DFT results

[r²SCAN] YMgFe₂ (space group P6₃/mmc): total spin moment per formula unit = 0.00 μB
[r²SCAN] Cu₆SiO₈ (space group F4̄3m) (remark: another spin order may be lower): total spin moment per formula unit = 6.0 μB
[HSE06] MnO₂ (space group Fd3̄m) (remark: other calculations of this phase find no net moment): total spin moment per formula unit = 3.0 μB
[HSE06] La₇YAl₈O₂₄ (space group Pm3̄m): total spin moment per formula unit = 0.00 μB
[optPBE-vdW] MnGa2 (space group P4/mmm) (remark: other calculations of this phase find no net moment): total spin moment per formula unit = 1.40 μB
[HSE06+D3] SrSnO₂ (space group Pmmn): total spin moment per formula unit = 0.00 μB
[PBEsol] Ta₃AsTe₃ (space group P6₃/m): total spin moment per formula unit = 0.00 μB
[r²SCAN] LiSc₂TaN₄ (space group Pbca): total spin moment per formula unit = 0.00 μB
[r2SCAN+rVV10] Tl6HgTcP8O16F16 (space group C2/m) (remark: the magnetic order is undecided): total spin moment per formula unit = 5.00 μB
[LDA] Fe₂NiZnN (space group P4/mmm) (remark: another spin order may be lower): total spin moment per formula unit = 2.93 μB
[r²SCAN] Ca₂YP (space group P4/nmm): total spin moment per formula unit = 0.50 μB
[HSEsol] NaLiSnSe₂ (space group Pmn2₁): total spin moment per formula unit = 0.00 μB
[r²SCAN] AlSiCN (space group Pmm2): total spin moment per formula unit = 0.00 μB
[PBE] LiSrAs (space group P6₃/mmc): total spin moment per formula unit = 0.00 μB
[r²SCAN] Ti₆Ta₃Sn₄C₆ (space group R3̄m): total spin moment per formula unit = 0.00 μB
[rev-vdW-DF2] Li₂CdF₄ (space group C2/m): total spin moment per formula unit = 0.00 μB
[rev-vdW-DF2] BaBi₂Te₂Se₂ (space group R3̄m): total spin moment per formula unit = 0.00 μB
[r²SCAN] cubic double perovskite Sr₂NiWO₆ (remark: other calculations of this phase find no net moment): total spin moment per formula unit = 2.0 μB
[r2SCAN+rVV10] AgZnGaPo3 (space group Cm): total spin moment per formula unit = 0.00 μB
[r²SCAN] La₃Ag₃Ga (space group C2/m): total spin moment per formula unit = 0.44 μB
[r2SCAN+U] SrFeSbO5 (space group C2/c): total spin moment per formula unit = 0.00 μB
[r2SCAN+rVV10] MgMn₂Ga₂Ge (space group P4/nmm): total spin moment per formula unit = 0.00 μB
[r²SCAN] YRu2SiC (space group Cmcm): total spin moment per formula unit = 0.00 μB
[r²SCAN] Mg2Al3Si5 (space group P4/mmm): total spin moment per formula unit = 0.00 μB
[r2SCAN+rVV10] RbNaBi₂ (space group P4/mmm): total spin moment per formula unit = 0.00 μB
[HSE03] Rb₂KVF₆ (space group Fm3̄m): total spin moment per formula unit = 2.0 μB
[r2SCAN+rVV10] SrMnGe₂S₆ (space group C2/c): total spin moment per formula unit = 0.00 μB
[r2SCAN+D3(BJ)] VOBr (space group Pmmn) (remark: other calculations of this phase find no net moment): total spin moment per formula unit = 2.00 μB
[PBE+U] SrGe₂V₂O₈ (space group P3̄c1) (remark: another spin order may be lower): total spin moment per formula unit = 4.00 μB
[HSE06+D3] WZ AlAs: total spin moment per formula unit = 0.00 μB
[r2SCAN+rVV10] Zr3ON2S2 (space group R-3m): total spin moment per formula unit = 0.00 μB
[r²SCAN] RhSbAs (space group P2₁/c): total spin moment per formula unit = 0.00 μB